compound	symmetry	method	result
B3 K1 O9 Sr4	Ama2	r2SCAN meta-GGA	αe 3.00; Eb (electron polaron) 157 meV; conduction-band polaron mass 0.95 m_0; average energy of the polar longitudinal-optic modes 50 meV
Sr6Y2Al4O15	C2	r2SCAN meta-GGA	αe 2.77; Eb (electron polaron) 148 meV; conduction-band polaron mass 0.78 m_0; αh 7.63; average energy of the polar longitudinal-optic modes 52 meV